Calculated properties

## orthorhombic VNi3 [No. 63]
DFT (r2SCAN) results
cell volume V (Z = 8): 347.5 Å³
volume per atom: 10.86 Å³

## hexagonal LuI3 [No. 176]
rev-vdW-DF2 results
unit cell volume (Z = 2): 330.9 Å³

## rhombohedral LaAg(CO3)2 [No. 146]
DFT (r2SCAN) results
unit-cell volume (hexagonal axes): 369.6 Å³
number of formula units Z: 3
volume per atom: 12.32 Å³

## orthorhombic AuCu2Cl3 [No. 36]
SevenNet-0 (machine-learned potential) results
remark: doubtful: it relaxed to a cell whose proportions differ from the given one's by over 8%
unit cell volume: 508.2 Å³
number of formula units Z: 4

## rhombohedral InSBr [No. 160]
HSE06+D3 results
cell volume (hexagonal axes): 255.0 Å³
number of atoms in the cell: 9

## half-Heusler LuPtBi [F-43m]
hybrid DFT (HSE06) results
conventional cell volume: 290.3 Å³
number of formula units Z: 4

## monoclinic MgBe3Ge4P8 [No. 5]
PET-OMat-S (machine-learned potential) results
conventional cell volume (32 atoms): 605.7 Å³

## VCrRh2B2 [P-62m]
DFT (PBE) results
unit cell volume (18 atoms): 192.6 Å³

## orthorhombic Na2CrGeO5 [No. 18]
PBE+U results
cell volume V: 232.6 Å³
number of atoms in the cell: 18

## monoclinic Cd2SeS [No. 8]
DFT (PBE) results
unit cell volume (16 atoms): 443.0 Å³

## LaRu2Si2B [P4/mmm]
DFT (PBEsol) results
unit cell volume (6 atoms): 91.77 Å³

## Sr3ReH7 [P63/mmc]
PET-OMat-S (machine-learned potential) results
unit cell volume: 343.4 Å³
number of formula units Z: 2